DFT results

La4Au3Ge (Pmm2) was studied in r²SCAN, where its volume of the unit cell equals 222.7 Å³ and its number of formula units Z equals 1.
Within HSE06, Ag<sub>3</sub>ScIn<sub>2</sub>Te<sub>6</sub> (C2, #5) is found to have a unit cell volume of 820.1 Å³, a number of formula units Z of 2 and a volume per atom of 34.17 Å³.